compound  symmetry  method  bulk modulus K [GPa]
GaCu2Ca  No. 166  r²SCAN  64
wurtzite-stannite SnHgAg2S4  -  r2SCAN+rVV10  59
Hf2Al2O7  No. 227  r²SCAN  254
C12H10BiI3N2  No. 2  r2SCAN+rVV10  16
SnGe9Si2  No. 115  GFN1-xTB (tight binding)  69
Ca3Te2Se  Immm  r2SCAN+rVV10  45
Nb3SnP2  P-6m2  r²SCAN  163
BiSb3O9  No. 11  r2SCAN+rVV10  146
SnHgAg2TeSe3  No. 1  r2SCAN+rVV10  26
Pd4Al3Si  R3  r²SCAN  170
orthorhombic NiSe2  -  r²SCAN  78
Zn2Cu7Y3  No. 166  r²SCAN  103
Be2Si2C3  No. 137  r²SCAN  209
BaHf2S4  P21/m  r²SCAN  63
beta-LiAsSe2  -  r2SCAN+rVV10  25
HfSe  Pnma  r2SCAN+rVV10  124
Fe4CaB4  No. 86  r²SCAN  157
C16H12Mn3N2O16  No. 2  r2SCAN+rVV10  36
Sr2CaAl2P4  C2/m  r²SCAN  52
BiCd2O6As  No. 36  r²SCAN  69
Ni2RhSc  No. 123  PBEsol  179
ZnLi2SeS  No. 160  r²SCAN  40
ZrMnB4  Pbam  r²SCAN  228
Ba3AgAu2  Cmmm  r²SCAN  33